crystal, space group, method, average hole effective mass [m_e]
Ag2ZnGeS4, I-42m, "r2SCAN+rVV10, averaged at 300 K", 0.96